DFT results

Task: estimate the r²SCAN result for Gd2LiO6Os in P21/c, monoclinic.
Answer: Curie-Weiss temperature θ_CW -58 K

Task: estimate the r²SCAN result for N6Sr in Fddd, orthorhombic.
Answer: modulus of rigidity (G) 19 GPa and modulus of elasticity 50 GPa